First-principles data

hexagonal RbZnAs (space group P6_3/mmc), fixed KZnAs cell
functional: DFT-PBEsol
remark: without LO-TO splitting
highest optical phonon frequency at Γ: 247 cm⁻¹